{"formula": "RbTl₂ClF₂", "sg": "P2₁/m", "xc": "HSE06", "calculated lowest direct bandgap [eV]": 4.17, "calculated SOC-corrected band gap [eV]": 3.64, "calculated spin-orbit-corrected direct band-gap energy [eV]": 3.93}
{"formula": "CsNaPaBr₆", "sg": "P3̄1c", "xc": "r2SCAN+rVV10", "calculated lowest direct bandgap [eV]": 1.27, "calculated SOC-corrected band gap [eV]": 1.02}
{"formula": "Ca₂NbWN₅", "sg": "Cmc2₁", "xc": "HSE06", "calculated lowest direct bandgap [eV]": 2.93, "calculated SOC-corrected band gap [eV]": 2.74, "calculated spin-orbit-corrected direct band-gap energy [eV]": 2.91}
{"formula": "Ba3U4O12", "sg": "C2/m", "xc": "HSE06", "calculated lowest direct bandgap [eV]": 2.33}
{"formula": "GdDyZn2As2O2", "sg": "P4mm", "xc": "HSE06", "remark": "4f levels left out", "calculated lowest direct bandgap [eV]": 1.75}
{"formula": "NaLiHfBr₆", "sg": "P3̄1c", "xc": "HSE06", "calculated lowest direct bandgap [eV]": 4.44, "calculated SOC-corrected band gap [eV]": 4.20, "calculated spin-orbit-corrected direct band-gap energy [eV]": 4.29}
{"formula": "C₁₁H₁₃N₃O₃", "sg": "P2₁", "xc": "HSE06", "calculated lowest direct bandgap [eV]": 4.02, "calculated SOC-corrected band gap [eV]": 3.83}
{"formula": "Ba3Zr2O7", "sg": "I4/mmm", "xc": "B3LYP", "calculated lowest direct bandgap [eV]": 5.22, "calculated SOC-corrected band gap [eV]": 5.03, "crystal density [g/cm³]": 5.95, "energy above the lowest-energy combination of other phases [meV per atom]": -1}
{"formula": "In2Te3", "sg": "C2/m", "expt.": "In2Te3 (F-43m): smallest direct gap = 1.14 eV (298 K); In2Te3 (α, F-43m): band gap = 1.1 eV (298 K)", "xc": "HSE06", "calculated lowest direct bandgap [eV]": 1.36, "calculated SOC-corrected band gap [eV]": 1.16, "calculated spin-orbit-corrected direct band-gap energy [eV]": 1.30}
{"formula": "KIn₂Sn₂Cl₇", "sg": "Imm2", "xc": "HSE06", "calculated lowest direct bandgap [eV]": 2.45, "calculated SOC-corrected band gap [eV]": 2.28, "calculated spin-orbit-corrected direct band-gap energy [eV]": 2.28}
{"formula": "Rb2Mg2TeO6", "sg": "C2/m", "xc": "HSE06", "calculated lowest direct bandgap [eV]": 5.10, "calculated SOC-corrected band gap [eV]": 4.81, "calculated spin-orbit-corrected direct band-gap energy [eV]": 5.10}
{"formula": "Cs₂InAs", "sg": "Amm2", "xc": "r2SCAN+rVV10", "calculated lowest direct bandgap [eV]": 0.43}